Computed values

With r2SCAN+rVV10, we obtain for HgCu2GeTe2Se2 in C2 a states at Fermi level with spin-orbit coupling of 0.01 per eV per atom.

Calculations on NbIrGe in Pnma with r2SCAN yield a shear modulus of 103 GPa and a Young's modulus of 271 GPa.

Calculations on YFe3Ge2 in P63/mmc with r2SCAN yield a permittivity at 633 nm (ε1) of -4.6 and a permittivity at 633 nm (ε2) of 17.

With r2SCAN, we obtain for Pd12MgY3 in P4/mmm a colour CIELAB (L*) of 76, a colour CIELAB (a*) of -4, a colour CIELAB (b*) of -7 and a colour CIELAB (C*) of 8.